## TiAuGa (F4̄3m), temperature: 300
Boltzmann equation in PET-MAD, on a structure that the potential relaxed and DFT didn't results
relative coherence contribution to the lattice thermal conductivity at 300 K (BTE, machine-learned potential): 2.00 %
4ph share of the total scattering rate of heat-carrying phonons at 300 K (phonon BTE with an ML potential): 8.0 %
Λ50 at 300 K (phonon BTE, MLIP): 157.6 nm
a-axis lattice thermal conductivity at 300 K (BTE, machine-learned potential): 15.36 W/m·K
bb component of the lattice thermal conductivity tensor at 300 K (BTE with MLIP force constants): 15.36 W/m·K
κL along c at 300 K (MLIP-BTE): 15.36 W/m·K

## Mg8Au2Ga3 (Cmmm)
DFT-r2SCAN results
ε1 at 633 nm: -19
imaginary part of the relative permittivity at 633 nm: 16

## CaAuAl (Pnma)
DFT-r2SCAN results
average volume per atom: 21 Å3/atom

## lithium metagermanate (Cmc2₁), mobile electrons
HSE06+SOC results
Seebeck coefficient α for a doping density of 1e+18/cm³ at 600 K: -502 uV/K
Seebeck coefficient α for a doping density of 1e+19/cm³ at 600 K: -306 uV/K
Seebeck coefficient α for a doping density of 1e+20/cm³ at 600 K: -130 uV/K

## ZnNiO₂ (R3̄m)
r2SCAN+U results
asymptotic Curie temperature: -0.079 K

## Li2EuSi (Pmmn)
DFT-r2SCAN results
Li–Li nearest-neighbor distance: 2.63 Å
distance between the nearest lithium and silicon atoms: 2.68 Å
distance between the nearest europium and silicon atoms: 3.17 Å

## Nb₂GaC(0001)/trigonal SiO₂(101̄0) stack
r2SCAN+rVV10 results
minimum interfacial distance: 2.23 Å

## NbMnCoAl (F4̄3m)
r2SCAN shifted to the HSE06 gap results
refractive index extrapolated to infinite wavelength: 5.18
high-frequency dielectric constant: 26.8
real refractive index (589 nm): 6.33
direct optical absorption onset E_onset at 1 μm⁻¹: 1.21 eV
computed E_onset − Eg: 0.03 eV
direct optical absorption onset E_onset at 10 μm⁻¹: 1.46 eV

## MnCo₂ (P3̄m1)
DFT-r2SCAN results
intraband plasma frequency: 6.20 eV
square root of the mean-square Fermi velocity: 5.46 ×10⁵ m/s
ρλ: 8.86 ×10⁻¹⁶ Ω m²
lowest free-carrier plasma energy: 6.17 eV
largest principal value of ωp: 6.28 eV
resistivity–mean free path product along the best axis: 8.85 ×10⁻¹⁶ Ω m²

## rutile titanium(IV) oxide, H substitutional on O (H_O)
DD-RSH-CAM results
remark: further charges may be stable
zero-phonon line energy E_ZPL for capture of a hole by the defect with charge 0: 3.13 eV
lattice reorganization energy λ (h⁺ capture, initial q = 0): 1.07 eV
average phonon energy ⟨ħω⟩ for hole trapping at a defect of charge 0: 91 meV
Huang–Rhys factor (lower bound) for hole capture in the 0 charge state: 11.8
vertical emission energy for radiative hole capture by the 0 state: 2.06 eV

## Ni₂Bi₃ (R3̄c)
DFT-r2SCAN results
L*: 83
CIELAB a*: 1
b*: -2
chroma (C*ab): 2

## ScGa₂CrSe₆ (Cm)
r2SCAN+rVV10 results
remark: the magnetic order is undecided
maximum local magnetic moment: 2.95 μ_B
magnetization: 0.15 T
E(lowest non-FM order) − E(FM): 0.0 meV per magnetic atom

## a-InGaZnO₄, Al substitutional on Ga (Al_Ga), mean of the individual site values
DFT-HSE06 results
remark: this method missed its lab check; a learned potential made the glass
unrelaxed charge transition level from E_VBM, +1 → 0 in the +1 geometry: 1.98 eV
vertical transition level (+1 → 0), depth below the conduction band minimum: 0.71 eV

## L12 LuAl₃, holes
r2SCAN+SOC results
remark: The undoped crystal's own electrons and holes change the coefficient by 10 μV/K or more up to 10²¹ per cm³ at 300 K, up to 10²¹ at 600 K and up to 10²¹ at 900 K, and the second set's often at heavier doping and lower temperature too. Those values, of which some even have their sign reversed, hang on the overlap, and on giving electrons and holes the same relaxation time. r2SCAN can close a real gap. HSE06 gives these bands no gap
Seebeck coefficient α for a doping density of 1e+18/cm³ at 300 K: 0 uV/K
Seebeck coefficient α for a doping density of 1e+19/cm³ at 300 K: 0 uV/K
Seebeck coefficient α for a doping density of 1e+20/cm³ at 300 K: 0 uV/K
Seebeck coefficient α for a doping density of 1e+21/cm³ at 300 K: 0 uV/K

## Ba₃Mg₇Sn₄ (C2/m)
DFT-r2SCAN results
incompressibility: 37 GPa

## KZn₂(BO₃)Cl₂ (R32)
DFT-r2SCAN results
vibrational Helmholtz free energy at 50 K: 65 meV/atom
vibrational Helmholtz free energy at 100 K: 62 meV/atom
vibrational Helmholtz free energy at 200 K: 45 meV/atom
vibrational Helmholtz free energy at 298 K: 21 meV/atom
vibrational Helmholtz free energy at 600 K: -90 meV/atom
vibrational Helmholtz free energy at 1000 K: -292 meV/atom